DFT results

1. Nb5H4 (space group I4/m): DFT (r2SCAN) computed band gap 0.00 eV
2. manganese zinc antimonide (MnZnSb) (space group No. 11): DFT (r2SCAN) elastic constant C44 39.8 GPa, elastic constant C55 45.6 GPa, elastic constant C66 26.9 GPa, elastic constant C15 5.5 GPa, elastic constant C25 -1.4 GPa, elastic constant C35 4.0 GPa
3. copper chromium hafnium sulfide (CuCrHfS4) (space group No. 8): DFT (r2SCAN) net spin moment 0.00 μB/atom
4. CrFeSi2 (space group P21): DFT (r2SCAN) worst-axis resistivity scaling figure of merit ρ0 × λ 317 ×10⁻¹⁶ Ω m²
5. PdPt4Cu (space group P4/mmm): DFT (r2SCAN) Fermi-level density of states 1.42 per eV per atom
6. C16H10N4 (space group C2): r2SCAN+rVV10 shifted to the HSE06 gap lowest photon energy with direct absorption coefficient α_dir ≥ 1 μm⁻¹ 3.14 eV, computed excess of the optical onset over the energy gap 0.01 eV, lowest photon energy with direct absorption coefficient α_dir ≥ 10 μm⁻¹ 3.36 eV, direct contribution to the absorption coefficient at 589 nm 0.00 per μm, ideal solar cell efficiency for a 0.5 μm thick absorber with direct absorption only 3.1 %
7. intermetallic SrCa2Bi2 (space group No. 164): r2SCAN+rVV10 computed band gap 1.42 eV
8. niobium iridium gallium antimonide (Nb2Ir2GaSb) (space group No. 122), H at an interstitial site: r2SCAN with HSE06 band edges E(0/+1) - E_VBM 0.97 eV, E_CBM - E(0/+1) 0.01 eV
9. ZrO2(111) (baddeleyite structure)–Ru(0001) interface: r2SCAN+rVV10 interfacial distance 1.73 Å
10. barium mercury fluoride (BaHgF4) (space group No. 123): hybrid DFT (HSE06) (remark: doubtful: two programs disagree under PBEsol) extinction coefficient at 193 nm 0.357
11. Co2.25Ni0.75B (space group No. 62), randomly mixed alloy: DFT (r2SCAN) E_form -0.12 eV/atom
12. intermetallic Ca2Pd2Ag3 (space group No. 12): DFT (r2SCAN) Ca-site Vzz 1.37 ×10²¹ V/m², EFG asymmetry (Ca) 0.64, Ca quadrupolar coupling constant CQ (absolute value) 1.35 MHz, highest nuclear quadrupole resonance frequency of calcium 0.276 MHz, Pd-site Vzz -10.0 ×10²¹ V/m², EFG asymmetry (Pd) 0.78